First-principles data

r2SCAN meta-GGA predicts that Li3Pd4Sb (I4/mmm) has a unit cell volume of 230.4 Å³ and a number of atoms in the cell of 16.
r2SCAN meta-GGA gives Sc4Ir3Hg2 (I4/mmm) a unit cell volume of 329.2 Å³, a number of formula units Z of 2 and a volume per atom of 18.29 Å³.
optB86b-vdW predicts that triclinic BrO47ReRu11 (P1) has a unit cell volume of 969.0 Å³, a number of atoms in the cell of 60 and a volume per atom of 16.15 Å³.
HISS+SOC gives hexagonal yttrium monocarbide (YC) (P-6m2) a unit cell volume of 33.35 Å³, a number of formula units Z of 1 and a volume per atom of 16.68 Å³.